4H-CSi (P63mc, No. 186), nitrogen at an interstitial site / DD-RSH-CAM / double donor level (2+/+) above E_v 0.29 eV / double donor level (2+/+) below E_c 3.07 eV / donor level (+/0) above E_v 1.08 eV / donor level (+/0) below E_c 2.28 eV / acceptor level (0/-) above E_v 2.31 eV / acceptor level (0/-) below E_c 1.05 eV
Cd2OSe (I-42d), Cd on Se's site / DD-RSH-CAM / double donor level (2+/+) above E_v 1.10 eV / double donor level (2+/+) below E_c 0.03 eV / donor level (+/0) above E_v 1.14 eV / donor level (+/0) below E_c 0.00 eV